Cr7(PO4)6 (#2)
functional: r2SCANh
unit cell volume (Z = 1): 401.4 Å³

Mg2FeCuSb2 (#62)
functional: DFT (PBE)
unit cell volume (24 atoms): 469.2 Å³

B5N2P2As (#160)
functional: HSE06 hybrid DFT
unit cell volume (hexagonal axes): 289.4 Å³
number of formula units Z: 3

Pt6SnBi (#63)
functional: DFT (PBEsol)
unit cell volume: 549.4 Å³
number of formula units Z: 4